Computed values

- HfSi6 (Cmcm): PET-MAD, harmonic, at constant volume, on a structure that the potential relaxed and DFT didn't harmonic heat capacity at 298 K by a learned potential 144.2 J/(mol K)
- La5Y2Ga7O21 (R3, no. 146): a learned potential, harmonic, at constant volume, on a structure that the potential relaxed and DFT didn't harmonic heat capacity at 298 K by a learned potential 690 J/(mol K)
- BaAu2GeSe4 (C2221, no. 20): a learned potential, harmonic, at constant volume, without any electrons' part, on a structure that the potential relaxed and DFT didn't harmonic heat capacity at 298 K by a learned potential 190.4 J/(mol K)
- CuCoB2O5 (C2/c, no. 15): PET-OMat, harmonic, at constant volume, on a structure that the potential relaxed and DFT didn't harmonic heat capacity at 298 K by a learned potential 142.2 J/(mol K)
- Ca2Pd2O5 (Pm, no. 6): PET-MAD, harmonic, at constant volume, on a structure that the potential relaxed and DFT didn't harmonic heat capacity at 298 K by a learned potential 175.5 J/(mol K)
- YAu3O6 (Pmmn, no. 59): PET-MAD, harmonic, at constant volume, on a structure that the potential relaxed and DFT didn't harmonic heat capacity at 298 K by a learned potential 192 J/(mol K)
- CaPtOF2 (Pmm2, no. 25): PET-OMat, harmonic, at constant volume, on a structure that the potential relaxed and DFT didn't harmonic heat capacity at 298 K by a learned potential 106.0 J/(mol K)
- Sc2TiSnO6 (P-3, no. 147): PET-MAD, harmonic, at constant volume, on a structure that the potential relaxed and DFT didn't harmonic heat capacity at 298 K by a learned potential 193 J/(mol K)
- Y4FeAs4O (I4mm, no. 107): PET-OMat, harmonic, at constant volume, on a structure that the potential relaxed and DFT didn't harmonic heat capacity at 298 K by a learned potential 233 J/(mol K)
- LiGaAl2O5 (Ima2): a learned potential, harmonic, at constant volume, without any electrons' part, on a structure that the potential relaxed and DFT didn't harmonic heat capacity at 298 K by a learned potential 152.1 J/(mol K)
- Ti3GeN2 (P63/mmc, no. 194), element: Ge, at: M: a learned potential, harmonic, at constant volume, on a structure that the potential relaxed and DFT didn't harmonic heat capacity at 298 K by a learned potential 117.0 J/(mol K)
- CrIr2Ag (P4/mmm, no. 123): PET-OMat, harmonic, at constant volume, on a structure that the potential relaxed and DFT didn't harmonic heat capacity at 298 K by a learned potential 95.6 J/(mol K)
- HfTi2N4 (Cmcm, no. 63): PET-MAD, harmonic, at constant volume, on a structure that the potential relaxed and DFT didn't harmonic heat capacity at 298 K by a learned potential 127.4 J/(mol K)
- Sc2SnO5 (C2/c): PET-MAD, harmonic, at constant volume, on a structure that the potential relaxed and DFT didn't harmonic heat capacity at 298 K by a learned potential 151.2 J/(mol K)
- LiGdTi2O6 (Cmc21, no. 36): a learned potential, harmonic, at constant volume, without any electrons' part, on a structure that the potential relaxed and DFT didn't harmonic heat capacity at 298 K by a learned potential 189 J/(mol K)
- Al23SnB8N32 (P1): a learned potential, harmonic, at constant volume, without any electrons' part, on a structure that the potential relaxed and DFT didn't harmonic heat capacity at 298 K by a learned potential 896 J/(mol K)